- D022-TiGa3 (space group I4/mmm): DFT (LDA) cell volume 118.6 Å³, number of formula units Z 2
- ordered W$_{0.125}$Mo$_{0.875}$F$_{6}$ (space group Immm, #71): HSE06+D3 cell volume V (112 atoms) 2017 Å³